First-principles data

magnesium tin nitride (space group R3m)
functional: r2SCAN
conventional cell volume (hexagonal axes, 12 atoms): 168.9 Å³

HfTi2 (space group P6/mmm)
functional: HISS
conventional cell volume (3 atoms): 56.74 Å³

HfInB (space group P-3m1)
functional: r2SCAN
conventional cell volume: 97.80 Å³
number of formula units Z: 2
volume per atom: 16.30 Å³

Ca3YV4O12 (space group Pm)
functional: r²SCAN+U
conventional cell volume: 217.0 Å³
number of atoms in the cell: 20
volume per atom: 10.85 Å³

TaNb2S6 (space group P-31m)
functional: r²SCAN+rVV10
conventional cell volume: 175.3 Å³
number of atoms in the cell: 9

CdCoO3 (space group P4/mmm)
functional: PET-OMat-S (machine-learned potential)
conventional cell volume: 54.71 Å³
number of atoms in the cell: 5

MgO3 (space group Aea2)
functional: r2SCAN
conventional cell volume: 148.7 Å³
number of formula units Z: 4

vanadium aluminium carbide MAX phase (space group P63/mmc)
functional: MS2
conventional cell volume: 94.85 Å³
number of formula units Z: 2
volume per atom: 11.86 Å³